Simulation summary

[r2SCAN with HSE06 band edges] calcium metagermanate garnet, F_{O}, at (0.07, 0.33, 0.03), Wyckoff 16f, defect E_form minimized over allowed chemical potentials: formation energy at the VBM for charge state +1 = -2.31 eV, formation energy at the VBM for charge state -1 = 6.08 eV
[r2SCAN with HSE06 band edges] AgHg2GaS4 (I-42m), Ag on Hg's site, in the growth that favours it most: formation energy at the VBM for charge state -1 = 0.98 eV
[r2SCAN with HSE06 band edges] polonium dioxide (Fm-3m), V_{O}, in the growth limit that most favours this defect: formation energy at the VBM for charge state +2 = -2.81 eV, formation energy at the VBM for charge state 0 = 1.73 eV
[r2SCAN with HSE06 band edges] La2AgP2O (C2/m), V_{La}, Wyckoff 4i, x = 0.17, y = 0, z = 0.73, growth conditions giving the defect its lowest formation energy (remark: further charges may be stable): formation energy at the VBM for charge state -3 = 3.32 eV